DFT results

We ran r²SCAN on Tc5ZnGa3Si6 (Cm) and found that its net moment is 0.00 μB per atom.
We ran PBEsol on SnPtGe (F-43m, #216) and found that its net moment is 0.00 μB per atom.